Calculated properties

According to Boltzmann equation in the hybrid HSE06, with Li's mass set to 69.7, BiLi3S3 (R-3) (temperature: 300, mass of: Li, mass: 69.7) has an average κ_L at 300 K (HSE06 BTE, one element's mass modified) of 1.24 W m-1 K-1, a largest principal value of the HSE06 BTE lattice thermal conductivity tensor at 300 K after mass substitution on one element of 1.26 W m-1 K-1, a smallest eigenvalue of κ_lat (HSE06, phonon BTE, T = 300 K, one element's mass altered) of 1.23 W m-1 K-1, a phonon thermal conductivity anisotropy (highest/lowest direction) at 300 K from the Boltzmann equation in HSE06, with mass substitution on one element of 1.03, an isotopically pure κ_lat at 300 K (orientational average, phonon BTE, HSE06, mass substitution on one element) of 1.25 W m-1 K-1 and a mean relative phonon linewidth at 300 K (BTE, HSE06, one element's mass changed) of 6.60 %.
According to Boltzmann equation in the hybrid HSE06, with Cu's mass set to 27, chalcopyrite copper aluminium disulphide (temperature: 300, mass of: Cu, mass: 27.0) has an average κ_L at 300 K (HSE06 BTE, one element's mass modified) of 11.07 W m-1 K-1, a largest principal value of the HSE06 BTE lattice thermal conductivity tensor at 300 K after mass substitution on one element of 11.62 W m-1 K-1, a smallest eigenvalue of κ_lat (HSE06, phonon BTE, T = 300 K, one element's mass altered) of 10.80 W m-1 K-1, a phonon thermal conductivity anisotropy (highest/lowest direction) at 300 K from the Boltzmann equation in HSE06, with mass substitution on one element of 1.08, an isotopically pure κ_lat at 300 K (orientational average, phonon BTE, HSE06, mass substitution on one element) of 11.11 W m-1 K-1 and a mean relative phonon linewidth at 300 K (BTE, HSE06, one element's mass changed) of 2.15 %.